Calculated properties

| formula | space group | system | theory | remark | result |
|---|---|---|---|---|---|
| Zn3Ni4Sb2O12 | #15 | - | r2SCAN+U | - | energy above the convex hull 0.0 meV atom⁻¹; density 6.19 g/cm^3; formation energy E_f calculated with spin–orbit coupling (SOC) -1.547 eV/atom |
| Cr3Rh2O12 | #148 | - | r2SCAN+U | - | calculated Kane energy EP of the lowest direct interband transition 0.02 eV; calculated optical absorption edge minus bandgap 0.03 eV; birefringence at a wavelength of 589 nm 0.216; n at 589 nm 2.80 |
| Zn2MoO4(SeO3) | P21 | electrons | r2SCAN+SOC | - | thermopower at 300 K for a doping level of 1e+18 cm⁻³ -686 μV/K; thermopower at 300 K for a doping level of 1e+19 cm⁻³ -488 μV/K; thermopower at 300 K for a doping level of 1e+20 cm⁻³ -298 μV/K; thermopower at 300 K for a doping level of 1e+21 cm⁻³ -135 μV/K |
| B4N2PAs | #156 | - | DFT (PBEsol) | without LO-TO splitting | maximum zone-center phonon frequency (no LO-TO splitting) 988 cm-1 |
| corundum-type indium sesquioxide | #167 | - | r2SCAN with the gap of HSE06, with independent particles | - | largest principal refractive index at 532 nm 2.12 |
| La2RhPt3Sb4 | P-4m2 | - | r2SCAN meta-GGA | - | real part ε1 of the complex permittivity for 633 nm light 1.6; imaginary part of the relative permittivity at 633 nm 17 |
| LiTlSrO3 | #11 | - | r2SCAN shifted to the HSE06 gap | - | refractive index n (λ → ∞) 2.06; high-frequency dielectric constant ε∞ 4.23; n at 589 nm 2.15; optical anisotropy Δn in the long-wavelength limit 0.103; birefringence at a wavelength of 589 nm 0.123; photon energy at which the direct absorption coefficient reaches 1 μm⁻¹ 2.82 eV |
| Fe3GaGe2 | #191 | - | r2SCAN meta-GGA | - | incompressibility 128 GPa |
| CsNaTe | #187 | - | DFT (PBEsol) | - | elastic tensor component C13 5.40 GPa; elastic tensor component C33 20.03 GPa; elastic tensor component C44 5.87 GPa; Hill-averaged Poisson ratio 0.277; speed of sound (longitudinal, polycrystalline) 2.571 km/s; isotropic aggregate VS 1.429 km/s |
| amorphous TiZrO4 on 4H-SiC | - | - | dielectric-dependent PBE0 | a learned potential made the glass | calculated gate dielectric bandgap 5.04 eV |
| La6Rh20P13 | #147 | - | r2SCAN meta-GGA | - | density of states at the Fermi level 0.65 per eV per atom |
| SrAg2MnV2O8 | #15 | - | r2SCAN+U | - | effective electron mass at 15° to the c direction 0.96 m0; me* at 15° from the (100) plane normal 1.3 m0; electron effective mass along [010] 1.4 m0 |
| ZnPb4S4Se | #1 | - | N12 | doubtful | orientationally averaged effective hole mass (harmonic average) 0.386 m0 |
| Li2ReCl6 | P-31m | - | rVV10 | not the ground state | formation energy from the elements -1.37 eV/atom |
| TiNi3 | #221 | using the TiRh3 cell parameters | r2SCAN meta-GGA | - | density of states N(E) averaged over approximately EF ± 0.2 eV 0.635 states/eV per atom; average Fermi velocity 1.513 10⁵ m/s; maximum site-projected spin moment 0.000 μ_B |
| K2AlF6 | P-3m1 | - | SG4 | doubtful: a missing or small moment may come from starting with too little spin, or none | density of states N(E) averaged over approximately EF ± 0.2 eV 1.438 states/eV per atom |
| La4Ir2In5 | #10 | - | r2SCAN meta-GGA | - | Drude plasma energy ħΩ_p 3.48 eV; square root of the mean-square Fermi velocity 4.75 ×10⁵ m/s; product of resistivity and mean free path 20.7 ×10⁻¹⁶ Ω m²; lowest Drude plasma frequency 2.95 eV; largest principal plasma frequency 4.22 eV; ρλ product along the best axis 14.7 ×10⁻¹⁶ Ω m² |
| calcium hafnium oxide | #148 | - | HSE06 hybrid DFT | - | volume 13.5 Å3/atom |
| NdBr2F | #160 | - | r2SCAN+rVV10 | - | mh (∥ ab) 2.7 m0; mh* along c 0.50 m0 |
| BeZnTeSe | #26 | - | PBEsol+D3(BJ) | - | formation energy from the elements -0.45 eV/atom |
| Ba2Ge | Pnma | As on Ge's site, in the growth that favours it most | r2SCAN with HSE06 band edges | further charges may be stable | energy of formation for net charge +1 with the electron chemical potential at the VBM -0.20 eV; energy of formation for net charge 0 with the electron chemical potential at the VBM 0.11 eV |
| SrCa | P4/nmm | - | r2SCAN meta-GGA | - | resistivity × MFP, worst axis 23.8 ×10⁻¹⁶ Ω m²; spin polarization of the current 7 % |
| ScHf3Rh4 | #47 | - | r2SCAN meta-GGA | - | spectral reflectance R(λ) at 450 nm 31 %; spectral reflectance R(λ) at 550 nm 37 %; spectral reflectance R(λ) at 633 nm 55 %; spectral reflectance R(λ) at 650 nm 57 % |
| TbPdGa2 | Cmcm | - | r2SCAN meta-GGA | - | principal EFG component Vzz at the Pd site -4.27 ×10²¹ V/m²; ηQ(Pd) 0.77; absolute value of the nuclear quadrupole coupling constant of palladium 68.2 MHz; highest ν_NQR(Pd) 18.7 MHz; principal EFG component Vzz at the Ga site 3.87 ×10²¹ V/m²; ηQ(Ga) 0.24 |